r²SCAN+rVV10 gives the (10-14) surface of CaCdO2 (space group R-3m) an E_vac − E_VBM of 4.67 eV.
HSE06 hybrid DFT gives USe2I2 (space group P-1) a computed lowest direct bandgap of 2.23 eV.
r2SCAN meta-GGA gives MgZrRhAl (space group No. 216) an electron effective mass for density of states calculations of 1.9 m₀, a conduction-band effective DOS at 300 K of 6.7e+19 cm^-3, an energy offset of the second conduction band from the first of 0.88 eV, a m_h of 1.1 m₀, a valence-band density-of-states effective mass of 4.7 m₀ and an effective density of states in the valence band at 300 K of 2.5e+20 cm^-3.
vdW-DF2 predicts that neutral La_{Zn} (site 3 of 3) in La₂CuZn₄Al₃ (space group No. 115) (vs. pure elements, 30 atoms/cell) (remark: doubtful: it includes the strain energy of another functional's geometry) has a defect formation enthalpy ΔH_f of 2.40 eV.
r2SCAN meta-GGA predicts that Sm3Sb5O12 (space group I-43m) has a √⟨u²⟩ per Cartesian component for Sm at 298 K of 0.079 angstrom, a √⟨u²⟩ per Cartesian component for Sb at 298 K of 0.079 angstrom and a √⟨u²⟩ per Cartesian component for O at 298 K of 0.094 angstrom.
r²SCAN+rVV10 gives P63/mmc Hf(10-11) on C2/c Cu6Sn5(001), fit 3 a work of interfacial separation of 3.18 J m-2, a shortest interatomic distance across the interface of 2.60 angstrom and a contact potential difference Φ(Hf) − Φ(Cu₆Sn₅) of -0.239 eV.
r2SCAN meta-GGA gives BaIr₄In₂Ge₄ (space group No. 121) a 5p orbital population per In atom (occupied states) of 1.9, an occupied In 5p band center relative to the valence band maximum of -3.83 eV, a 4s orbital population per Ge atom (occupied states) of 1.5, an occupied Ge 4s band center relative to the valence band maximum of -8.92 eV, a 4p orbital population per Ge atom (occupied states) of 2.8 and an occupied Ge 4p band center relative to the valence band maximum of -3.62 eV.
r2SCAN meta-GGA gives GdTc₄Ge₂ (space group No. 65) a ρλ along the worst axis of 45.4 ×10⁻¹⁶ Ω m².
r²SCAN+rVV10 gives Mo₃Ge(100) (Pm3̄n) on V₃B₄(001) (Immm) a work of interfacial separation of 5.06 J m-2, a shortest interatomic distance across the interface of 2.31 angstrom and a contact potential difference Φ(Mo₃Ge) − Φ(V₃B₄) of -0.0667 eV.
r²SCAN+rVV10 predicts that V₂S₉ (space group No. 15) has a ΔE_f of -0.58 eV per atom.
r2SCAN meta-GGA predicts that HfZr5Zn6 (space group Cmmm) has a CIELAB lightness L* of 80, a redness (a*) of -2, a CIELAB b* of 4 and a C* (CIELAB color) of 4.
Ziman's formula (on r²SCAN's electron-phonon coupling, with PBEsol's spin-orbit correction) predicts that InSnTe2 (space group R-3m) has a r2SCAN phonon-limited temperature coefficient of resistivity α at 300 K with any correction for spin-orbit coupling of 0.339 % per K.
HSE06 hybrid DFT gives Feᵢ in non-crystalline SiO₂ (remark: this method failed its lab check; a learned potential made the glass; HSE06 spreads holes too much in silica) a σ of ε(+2/+1) − E_VBM over sites of 0.19 eV and a σ of ε(+1/0) − E_VBM over sites of 0.57 eV.
r²SCAN+rVV10 with HSE06 band edges predicts that Cl_{Se} in InSiSe₃ (space group No. 162) (remark: further charges may be stable) has an unpaired electron count at charge +1 of 0.00 and an unpaired electron count at charge 0 of 1.
r²SCAN shifted to the HSE06 gap gives Sr3MoO6 (space group R-3) a lowest photon energy with direct absorption coefficient α_dir ≥ 1 μm⁻¹ of 4.09 eV, a computed absorption onset relative to the band gap of 0.17 eV, a lowest photon energy with direct absorption coefficient α_dir ≥ 10 μm⁻¹ of 4.42 eV, a linear absorption coefficient (direct transitions, 589 nm) of 0.00 per μm and a photovoltaic efficiency limit of a 0.5 μm film from direct optical transitions of 0.0 %.
DD-RSH-CAM gives Mg_{In} in ordered In₀.₁₂₅Al₀.₈₇₅N (space group No. 8) (remark: further charges may be stable) a ZPL (e⁻ capture at q = 0) of 4.05 eV, a reorganization energy for electron capture by the q = 0 defect of 0.85 eV, an average phonon energy ⟨ħω⟩ for electron trapping at a defect of charge 0 of 71 meV, a S (Huang–Rhys, lower bound) for e⁻ capture at q = 0 of 12.0, a classical barrier height E_b for radiationless electron capture at defect charge 0 of 3.00 eV and an emission peak energy for radiative electron capture in charge state 0 of 3.20 eV.
r²SCAN+rVV10 gives ZnGeP₂(110) (I4̄2d) on Si(110) (Fd3̄m) a work of interfacial separation of 2.76 J m-2, a shortest interatomic distance across the interface of 2.26 angstrom and an interface dipole of -0.0672 eV.
SOGGA gives NbReSSe₃ (space group No. 156) a N(E) within ~0.2 eV of E_F of 0.736 states/eV per atom, a spin polarization P close to the Fermi level of 3.04 % and a maximum site-projected spin moment of 0.126 Bohr magnetons.
r2SCAN meta-GGA predicts that TaNb4B6 (space group Cmmm) has a DOS at E_F with SOC of 0.26 per eV per atom and a cohesive energy including spin-orbit coupling of 7.20 eV per atom.
r2SCAN meta-GGA predicts that ZrTiRh (space group Imma) has a C44 of 60.3 GPa, a C55 of 72.1 GPa and a C66 of 68.0 GPa.
HSE06 hybrid DFT predicts that neutral Oᵢ in TaZn₇ (space group No. 225) (Ta-rich environment, 32 atoms per supercell) (remark: doubtful: it includes the strain energy of another functional's geometry) has a defect formation enthalpy ΔH_f of 0.57 eV.
r2SCAN meta-GGA gives La₂Cu₃Ge (space group No. 25) a N(E) within ~0.2 eV of E_F of 0.537 states/eV per atom, a free-carrier plasma energy averaged over all directions of 3.131 eV and a direction-averaged ρλ of 21.17 10⁻¹⁶ Ω m².
r2SCAN meta-GGA predicts that K₂LiPO₄ (space group No. 12) has a ΔE_hull of 0.0 meV/atom, a crystal binding energy relative to isolated atoms of 4.73 eV per atom and a density of 2.73 g cm⁻³.
HSE06 + spin-orbit coupling predicts that holes in cubic dimagnesium stannide has a thermoelectric power (TEP) at 600 K with doping of 1e+18 per cubic centimetre of -40 uV/K, a thermoelectric power (TEP) at 600 K with doping of 1e+19 per cubic centimetre of 3 uV/K, a thermoelectric power (TEP) at 600 K with doping of 1e+20 per cubic centimetre of 136 uV/K and a thermoelectric power (TEP) at 600 K with doping of 1e+21 per cubic centimetre of 59 uV/K.
r2SCAN meta-GGA predicts that ordered Mg₀.₂₅Zn₀.₇₅SiAs₂ (space group No. 1) has a lowest zone-center optical phonon frequency (negative if imaginary) of 63.43 cm^-1.
r2SCAN meta-GGA predicts that TiVW (space group No. 156) has an incompressibility of 177 GPa.
r²SCAN+rVV10 predicts that the (100) alpha-Hg₃S₂Cl₂ surface (2 Cl termination above 2 Hg, from the bulk band edges) has an E_vac − E_VBM of 7.38 eV.
r²SCAN+U gives ZnCrF₆ (space group No. 148) an effective hole mass parallel to the ab plane of 6.6 m₀ and a m*_h,∥c of 12 m₀.
r²SCAN+rVV10 gives BaAu₂O₄(101) (I4₁/a) on TlInS₂(0001) (P6₃/mmc) a work of interfacial separation of 1.42 J m-2, a shortest interatomic distance across the interface of 2.20 angstrom and an interface dipole of 0.407 eV.
r²SCAN + spin-orbit coupling gives holes in K₂S₅ (dipotassium pentasulfide) (space group No. 19) a thermoelectric power (TEP) at 600 K with doping of 1e+18 per cubic centimetre of 725 uV/K, a thermoelectric power (TEP) at 600 K with doping of 1e+19 per cubic centimetre of 527 uV/K, a thermoelectric power (TEP) at 600 K with doping of 1e+20 per cubic centimetre of 329 uV/K and a thermoelectric power (TEP) at 600 K with doping of 1e+21 per cubic centimetre of 138 uV/K.
r2SCAN meta-GGA predicts that a neutral W vacancy in WAl4 (space group Cm) (site 4b at 0.16 0.36 0.66, W-rich) has a defect formation enthalpy ΔH_f of 2.18 eV.
r2SCAN meta-GGA gives GaCr₄S₈ (space group No. 216) a volume-normalised absorption cross-section of a small spherical particle in water over 400–700 nm of 7.6 μm²/μm³ and a volume-normalised absorption cross-section of a small spherical particle in water over 700–1350 nm of 2.3 μm²/μm³.